bismuth sesquioxide (Bi2O3) (#114) was studied in DFT (r2SCAN), where its electron density-of-states effective mass equals 0.36 m₀, its CB effective density of states at 300 K equals 5.3e+18 cm^-3, its energy separation between the two lowest conduction bands equals 0.45 eV, its valence-band hole effective mass equals 4.3 m₀, its effective hole mass for density of states calculations equals 8.3 m₀ and its effective density of states at the valence band edge at 300 K equals 5.9e+20 cm^-3.
CuAl3P2Se2 (#115) was studied in DFT (r2SCAN), where its harmonic mean of the directional hole effective masses equals 0.669 m₀.